Calculations on BiCuZrS4 (bismuth copper zirconium sulfide) (space group Imma, no. 74) with r2SCAN meta-GGA yield a distance to the next valence band of 0.00 eV. Calculations on B2 thallium chloride with optB86b-vdW yield an elastic constant C33 of 47.1 GPa, an elastic constant C44 of 10.9 GPa and an elastic constant C66 of 10.9 GPa. Experiment gives it a C44 of 7.69 GPa (cubic, single crystal, 298 K). With r²SCAN+rVV10, we obtain for ordered ReTe1.5Se0.5 (space group P-1, no. 2) a field gradient Vzz (Se) of -10.6 ×10²¹ V/m² and a field gradient's asymmetry (Se) of 0.08. With DFT (PBEsol), we obtain for intermetallic TiWPtCu (space group Pmmm, no. 47) a lowest optical phonon at the zone centre (negative if imaginary) of 109.6 cm⁻¹, an electron-phonon coupling constant λ of 0.512 and an electrons' mean free path at 300 K of 5.248 nm. Calculations on YScSi (yttrium scandium silicide) (space group I4/mmm, no. 139) with r2SCAN meta-GGA yield a lowest optical phonon at the zone centre (negative if imaginary) of 119.2 cm⁻¹. Calculations on Cu3ScS3 (copper scandium sulfide) (space group R-3, no. 148) with r2SCAN meta-GGA yield a rms displacement along one axis at 298 K (Cu) of 0.120 Å, a rms displacement along one axis at 298 K (Sc) of 0.090 Å and a rms displacement along one axis at 298 K (S) of 0.086 Å. Calculations on Co5Se8 (cobalt selenide) (space group F-43m, no. 216) with r2SCAN meta-GGA yield a log moment slope with log volume of 1.99 and a hydrostatic bulk modulus of 69.4 GPa. Calculations on a-Al0.74Si0.26OxNy (N/(N+O) = 0.43) with r²SCAN+rVV10 (remark: a learned potential made the glass) yield a harmonic heat capacity (500 K) of 0.995 J/(g K) and a harmonic heat capacity (600 K) of 1.06 J/(g K). With HSE06 hybrid DFT, we obtain for ordered Hg0.75Zn0.25Se0.5Te0.5 (space group Amm2, no. 38) a calculated band gap of 0.2 eV. Calculations on Cd4ScAlO7 (cadmium scandium aluminum oxide) (space group P6_3/mmc, no. 194) with DFT (PBEsol) yield a mean electron effective mass of 0.18 electron masses. With r2SCAN meta-GGA, we obtain for SrNb2O3(PO4)2 (space group R-3m, no. 166) a bulk over shear modulus of 1.66, a longitudinal sound speed of 6.63 km/s, a transverse sound speed of 3.83 km/s, a mean sound speed of 4.25 km/s, a Debye temperature of 526 K and a minimum lattice thermal conductivity of 1.4 W/(m K). Calculations on intermetallic Y3Ag3Zn2 (space group P-62m, no. 189) with r2SCAN meta-GGA yield a mean Bader charge (Y) of 1.63 e, a mean Bader charge (Ag) of -0.95 e and a mean Bader charge (Zn) of -1.01 e. Calculations on La2Pt4AlSi3 (lanthanum platinum aluminum silicide) (space group P-4m2, no. 115) with r2SCAN meta-GGA (remark: metallic, and in good metals electrons carry most of the heat) yield a bulk over shear modulus of 2.98, a longitudinal sound speed of 4.52 km/s, a transverse sound speed of 2.18 km/s, a mean sound speed of 2.45 km/s, a Debye temperature of 275 K and a minimum lattice thermal conductivity of 0.70 W/(m K). With DFT (PBEsol), we obtain for URhGa5 (space group P4/mmm) (+1.6% uniaxial strain along [100]) a calculated band gap of 0.0 eV. With r2SCAN meta-GGA, we obtain for RbLa3F10 (rubidium lanthanum fluoride) (space group Fm-3m, no. 225) an electron density of states mass of 3.0 m_e, an effective density of conduction states at 300 K of 1.3e+20 per cm³, a distance to the next conduction band of 0.22 eV, a hole mass of 6.3 m_e, a hole density of states mass of 11 m_e and an effective density of valence states at 300 K of 9.7e+20 per cm³. With r²SCAN+rVV10, we obtain for Pb(001) on In2O3(110) (bixbyite structure) a spacing of 2.26 Å.